| crystal | space group | functional | result |
|---|---|---|---|
| tetragonal HfKLaO$_{6}$Zr | I$\bar{4}$, tetragonal | PBE | volume of the unit cell (20 atoms) 279.4 Å³ |
| trigonal BaGe$_{2}$Te$_{3}$ | P$\bar{3}$m1, trigonal | PET-MAD-S 1.6 (machine-learned potential) | volume of the unit cell (Z = 2) 384.8 Å³ |
| triclinic Cr$_{13}$V$_{2}$ | P$\bar{1}$, triclinic | r2SCAN | volume of the unit cell (15 atoms) 194.1 Å³ |
| calcium dicarbide-II | - | SCAN+rVV10 | volume of the unit cell 190.9 Å³; number of formula units Z 4 |
| monoclinic O$_{7}$ScSi$_{2}$Y | C2, monoclinic | PBEsol | volume of the unit cell (Z = 2) 266.8 Å³; volume per atom 12.13 Å³ |
| orthorhombic Ge$_{6}$Nb$_{2}$W | C222, orthorhombic | PBE | volume of the unit cell (Z = 2) 290.0 Å³ |
| tetragonal InNdOS | P4/nmm, tetragonal | MACE-MPA-0 (machine-learned potential) | volume of the unit cell 166.8 Å³; number of atoms in the cell 8; volume per atom 20.86 Å³ |
| triclinic B$_{16}$Cs$_{2}$F$_{24}$N$_{16}$Si$_{3}$Sn$_{5}$ | P1, triclinic | HSE06 | volume of the unit cell 1034 Å³; number of atoms in the cell 66; volume per atom 15.66 Å³ |
| tetragonal P$_{2}$Pt$_{2}$Sr | I4/mmm, tetragonal | r2SCAN | volume of the unit cell 179.2 Å³; number of atoms in the cell 10 |
| tetragonal barium molybdate(VI) | - | MS2 | volume of the unit cell (Z = 4) 401.3 Å³; volume per atom 16.72 Å³ |
| monoclinic cesium tetrafluorooxovanadate(V) | P2$_{1}$/c, monoclinic | r2SCAN+rVV10 | volume of the unit cell (28 atoms) 466.5 Å³; volume per atom 16.66 Å³ |
| monoclinic BrCl$_{3}$Ta | C2/m, monoclinic | HSE06+D3(BJ) | volume of the unit cell (20 atoms) 499.9 Å³; volume per atom 25.00 Å³ |
| monoclinic C$_{8}$HfZr$_{7}$ | C2/m, monoclinic | PBEsol | volume of the unit cell (32 atoms) 405.0 Å³ |
| monoclinic Bi$_{2}$FO$_{4}$Tl | C2/m, monoclinic | r2SCAN | volume of the unit cell (Z = 2) 234.7 Å³ |
| monoclinic HfSSe | C2/m, monoclinic | r2SCAN+rVV10 | volume of the unit cell 294.7 Å³; number of atoms in the cell 12 |
| orthorhombic AlMo$_{4}$N$_{5}$ | Cmcm, orthorhombic | r2SCAN | volume of the unit cell (80 atoms) 787.2 Å³ |